Computed values

MEAM (force field) predicts that L10 NiPt has a unit cell volume (Z = 1) of 25.99 Å³.